1. PaSe2BrCl (space group P-1): r2SCAN+rVV10 unit-cell volume (10 atoms) 300.9 Å³, volume per atom 30.09 Å³